Calculated properties

| crystal | space group | system | theory | remark | result |
|---|---|---|---|---|---|
| copper zinc tin selenide (Cu2ZnSnSe4) | I-42m | Zn vacancy, at the defect's most favorable μ limit | r²SCAN with HSE06 band edges | further charges may be stable | formation energy with Fermi level at valence band top (charge -1) 1.66 eV; formation energy with Fermi level at valence band top (charge -2) 1.87 eV |
| LaSiP3 | P21/c | P vacancy, Wyckoff site 4e at 0.32, 0.71, 0.74, growth conditions giving the lowest defect formation energy | r²SCAN with HSE06 band edges | further charges may be stable | formation energy with Fermi level at valence band top (charge +2) 1.32 eV; formation energy with Fermi level at valence band top (charge +1) 0.99 eV; formation energy with Fermi level at valence band top (charge 0) 2.24 eV |
| PrLiO2 | P21/c | Li vacancy, at the defect's most favorable μ limit | r²SCAN with HSE06 band edges | further charges may be stable | formation energy with Fermi level at valence band top (charge +1) 1.90 eV; formation energy with Fermi level at valence band top (charge 0) 1.54 eV; formation energy with Fermi level at valence band top (charge -1) 2.31 eV |
| calcium dihydrogen pyrophosphate (CaH2P2O7) | C2/c | Li on the Ca site, at the defect's most favorable μ limit | r²SCAN with HSE06 band edges | further charges may be stable | formation energy with Fermi level at valence band top (charge 0) 1.13 eV; formation energy with Fermi level at valence band top (charge -1) 3.67 eV |
| Na3As-type trirubidium antimonide | - | Se on the Sb site, at the defect's most favorable μ limit | r²SCAN+rVV10 with HSE06 band edges | - | formation energy with Fermi level at valence band top (charge +1) -0.30 eV; formation energy with Fermi level at valence band top (charge 0) 0.34 eV |
| moly disulfide (MoS2) | P63/mmc | N on the S site, at the defect's most favorable μ limit | r²SCAN+rVV10 with HSE06 band edges | The perfect crystal gains by a distortion that a defect or a carrier set off in another calculation, so it is probably unstable at 0 K, and these numbers are for the undistorted form | formation energy with Fermi level at valence band top (charge 0) 1.70 eV; formation energy with Fermi level at valence band top (charge -1) 2.23 eV |
| CaV2O6 | C2/m | Cl on O's site, site 4i at 0.09 0 0.73, in the growth that favours it most | r²SCAN with HSE06 band edges | - | formation energy with Fermi level at valence band top (charge +1) -1.74 eV; formation energy with Fermi level at valence band top (charge 0) 0.86 eV |
| La3ONS2 | C2/m | C on the O site, at the defect's most favorable μ limit | r²SCAN with HSE06 band edges | further charges may be stable | formation energy with Fermi level at valence band top (charge -2) 7.29 eV |